Formula & Method & Remark & Result \\
\hline
InGaAs (In fraction 0.0625)/InAlP (In fraction 0.6875) heterostructure, (001) orientation, at the in-plane lattice constant of GaAs & HSE06 + spin-orbit coupling & - & electron barrier from the first layer into the second 0.374 eV; hole barrier from the first layer into the second 0.572 eV; calculated first layer's gap 1.191 eV; calculated second layer's gap 2.137 eV \\
CdTe/HgCdTe (Hg fraction 0.4375) heterostructure, (001) orientation, at the in-plane lattice constant of CdTe & HSE06 + spin-orbit coupling & - & electron barrier from the first layer into the second -0.526 eV; hole barrier from the first layer into the second -0.225 eV; calculated first layer's gap 1.266 eV; calculated second layer's gap 0.516 eV \\
Zn0.9375Cd0.0625S0.25Se0.75/InAlP (In fraction 0.25) heterostructure, (110) orientation, at the in-plane lattice constant of GaAs0.5P0.5 & HSE06 + spin-orbit coupling & this method failed a lab check: barrier for electrons & electron barrier from the first layer into the second -0.0378 eV \\
AlGaP (Al fraction 0.625)/GaP heterostructure, (110) orientation, at the in-plane lattice constant of GaP & HSE06 + spin-orbit coupling & - & electron barrier from the first layer into the second 0.380 eV; hole barrier from the first layer into the second -0.360 eV; calculated first layer's gap 2.199 eV; calculated second layer's gap 2.218 eV \\
GaP/GaAsP (P fraction 0.6875) heterostructure, (001) orientation, at the in-plane lattice constant of GaP & HSE06 + spin-orbit coupling & - & electron barrier from the first layer into the second -0.00948 eV; hole barrier from the first layer into the second -0.270 eV; calculated first layer's gap 2.22 eV; calculated second layer's gap 1.94 eV \\
InGaAs (In fraction 0.5625)/InGaP (In fraction 0.875) heterostructure, (001) orientation, at the in-plane lattice constant of InP & HSE06 + spin-orbit coupling & - & electron barrier from the first layer into the second 0.339 eV; hole barrier from the first layer into the second 0.406 eV; calculated first layer's gap 0.601 eV; calculated second layer's gap 1.345 eV \\
NaNbO3/CaZr0.75Ti0.25O3 on CaZr0.75Ti0.25O3(001) & a dielectric-dependent hybrid + spin-orbit coupling & this method failed a lab check: barrier for electrons & electron barrier from the first layer into the second 1.27 eV \\
LaAl0.5Lu0.5O3/KTa0.5Sb0.5O3 on GdScO3(001) & a dielectric-dependent hybrid + spin-orbit coupling & this method failed a lab check: barrier for electrons & electron barrier from the first layer into the second -2.022 eV \\
In0.1875Al0.8125As/In0.5Al0.5As on InP(110) & HSE06 + spin-orbit coupling & - & electron barrier from the first layer into the second -0.303 eV; hole barrier from the first layer into the second -0.061 eV; calculated first layer's gap 1.784 eV; calculated second layer's gap 1.420 eV \\
InAlN (In fraction 0.125)/GaN heterostructure, (0001) orientation, at the in-plane lattice constant of GaN & HSE06 + spin-orbit coupling & - & electron barrier from the first layer into the second -0.651 eV; calculated first layer's gap 4.338 eV; calculated second layer's gap 3.223 eV \\
Hg0.6875Mg0.3125Se0.625Te0.375/CdSe0.6875Te0.3125 on Zn0.5625Mg0.4375Te(001) & HSE06 + spin-orbit coupling & - & electron barrier from the first layer into the second 0.445 eV; hole barrier from the first layer into the second 0.175 eV; calculated first layer's gap 0.524 eV; calculated second layer's gap 1.143 eV \\
β-Al0.25Ga1.75O3/β-Al0.25In0.25Ga1.5O3 on β-Ga2O3(010) & a dielectric-dependent hybrid + spin-orbit coupling & - & electron barrier from the first layer into the second -0.233 eV; calculated first layer's gap 5.240 eV; calculated second layer's gap 5.016 eV \\
Zn0.1875Cd0.8125Se/Hg0.1875Cd0.3125Mg0.5S0.625Se0.375 on Zn0.125Cd0.875Se(001) & HSE06 + spin-orbit coupling & - & electron barrier from the first layer into the second 0.264 eV; hole barrier from the first layer into the second 0.416 eV; calculated first layer's gap 1.48 eV; calculated second layer's gap 2.16 eV \\
Hg0.3125Mg0.6875Se0.1875Te0.8125/MgTe heterostructure, (110) orientation, at the in-plane lattice constant of CdTe & HSE06 + spin-orbit coupling & - & electron barrier from the first layer into the second 1.10 eV; hole barrier from the first layer into the second 0.376 eV; calculated first layer's gap 1.41 eV; calculated second layer's gap 2.89 eV \\
PbSnO3/CaZrO3 heterostructure, (001) orientation, at the in-plane lattice constant of SrSn0.5Ti0.5O3 & a dielectric-dependent hybrid + spin-orbit coupling & this method failed a lab check: barrier for electrons & electron barrier from the first layer into the second 2.167 eV \\
Zn0.75Mg0.25Se/MgS0.1875Se0.8125 on Hg0.0625Cd0.9375S(001) & HSE06 + spin-orbit coupling & - & electron barrier from the first layer into the second 0.443 eV; hole barrier from the first layer into the second 0.803 eV; calculated first layer's gap 2.37 eV; calculated second layer's gap 3.61 eV \\
Al0.5Ga0.5P/In0.125Al0.875P0.9375Sb0.0625 on AlAs0.125P0.875(110) & HSE06 + spin-orbit coupling & - & electron barrier from the first layer into the second -0.283 eV; hole barrier from the first layer into the second -0.161 eV; calculated first layer's gap 2.207 eV; calculated second layer's gap 1.763 eV \\
GeSn (Sn fraction 0.125)/ZnCdS (Zn fraction 0.125) heterostructure, (110) orientation, at the in-plane lattice constant of Ge0.875Sn0.125 & HSE06 + spin-orbit coupling & this method failed a lab check: barrier for electrons & electron barrier from the first layer into the second -0.118 eV \\
AlAsSb (Sb fraction 0.1875)/In0.125Al0.4375Ga0.4375As heterostructure, (001) orientation, at the in-plane lattice constant of InP & HSE06 + spin-orbit coupling & - & electron barrier from the first layer into the second -0.091 eV; hole barrier from the first layer into the second -0.102 eV; calculated first layer's gap 1.491 eV; calculated second layer's gap 1.298 eV \\
In0.3125Al0.1875Ga0.5As/AlGaAs (Al fraction 0.25) heterostructure, (001) orientation, at the in-plane lattice constant of GaAs & HSE06 + spin-orbit coupling & - & electron barrier from the first layer into the second 0.231 eV; hole barrier from the first layer into the second 0.157 eV; calculated first layer's gap 1.24 eV; calculated second layer's gap 1.62 eV \\
InGaSb (In fraction 0.6875)/InSb heterostructure, (001) orientation, at the in-plane lattice constant of InP0.0625Sb0.9375 & HSE06 + spin-orbit coupling & a layer has next to no gap & electron barrier from the first layer into the second 0.112 eV; hole barrier from the first layer into the second 0.040 eV; calculated first layer's gap -0.055 eV; calculated second layer's gap 0.097 eV \\
Cd0.75Mg0.25S0.3125Se0.625Te0.0625/CdS0.5Se0.3125Te0.1875 heterostructure, (001) orientation, at the in-plane lattice constant of GaSb & HSE06 + spin-orbit coupling & - & electron barrier from the first layer into the second -0.156 eV; hole barrier from the first layer into the second -0.265 eV; calculated first layer's gap 1.822 eV; calculated second layer's gap 1.401 eV \\
AlGaAs (Al fraction 0.8125)/InAlAs (In fraction 0.0625) heterostructure, (001) orientation, at the in-plane lattice constant of GaAs0.5625P0.4375 & HSE06 + spin-orbit coupling & - & electron barrier from the first layer into the second -0.084 eV; hole barrier from the first layer into the second 0.044 eV; calculated first layer's gap 1.817 eV; calculated second layer's gap 1.776 eV \\
Ge/AlPSb (Sb fraction 0.3125) heterostructure, (110) orientation, at the in-plane lattice constant of Ge & HSE06 + spin-orbit coupling & this method failed a lab check: barrier for electrons & electron barrier from the first layer into the second -0.182 eV \\
NaTaO3/Ba0.5Sr0.5TiO3 heterostructure, (001) orientation, at the in-plane lattice constant of KTaO3 & a dielectric-dependent hybrid + spin-orbit coupling & this method failed a lab check: barrier for electrons & electron barrier from the first layer into the second -0.454 eV \\
β-Al0.75Ga1.25O3/β-Al0.25Ga1.75O3 on β-Al0.75Ga1.25O3(001) & a dielectric-dependent hybrid + spin-orbit coupling & - & electron barrier from the first layer into the second -0.471 eV; calculated first layer's gap 5.937 eV; calculated second layer's gap 5.407 eV \\
Cd0.5Mg0.5Se0.5Te0.5/CdMgTe (Cd fraction 0.5) heterostructure, (001) orientation, at the in-plane lattice constant of Cd0.5Mg0.5Se0.5Te0.5 & HSE06 + spin-orbit coupling & - & electron barrier from the first layer into the second 0.443 eV; hole barrier from the first layer into the second -0.391 eV; calculated first layer's gap 2.01 eV; calculated second layer's gap 2.06 eV \\
SiGe (Ge fraction 0.9375)/ZnCdS (Zn fraction 0.375) heterostructure, (110) orientation, at the in-plane lattice constant of Ge & HSE06 + spin-orbit coupling & this method failed a lab check: barrier for electrons & electron barrier from the first layer into the second -0.254 eV \\
Mg0.1875Cd0.0625Zn0.75O/ZnO heterostructure, (0001) orientation, at the in-plane lattice constant of GaN & HSE06 + spin-orbit coupling & - & electron barrier from the first layer into the second -0.062 eV; calculated first layer's gap 2.688 eV; calculated second layer's gap 2.459 eV \\
In0.0625Ga0.9375As0.125Sb0.875/InAs heterostructure, (001) orientation, at the in-plane lattice constant of InAs & HSE06 + spin-orbit coupling & - & electron barrier from the first layer into the second -0.703 eV; hole barrier from the first layer into the second 0.554 eV; calculated first layer's gap 0.449 eV; calculated second layer's gap 0.300 eV \\
GaAsSb (Sb fraction 0.5625)/Al0.625Ga0.375As0.75Sb0.25 heterostructure, (001) orientation, at the in-plane lattice constant of InP & HSE06 + spin-orbit coupling & - & electron barrier from the first layer into the second 0.329 eV; hole barrier from the first layer into the second 0.447 eV; calculated first layer's gap 0.693 eV; calculated second layer's gap 1.469 eV \\
In0.25Al0.5625Ga0.1875As/GaAsSb (Sb fraction 0.4375) heterostructure, (001) orientation, at the in-plane lattice constant of GaAs & HSE06 + spin-orbit coupling & - & electron barrier from the first layer into the second -0.103 eV; hole barrier from the first layer into the second -0.810 eV; calculated first layer's gap 1.78 eV; calculated second layer's gap 0.866 eV \\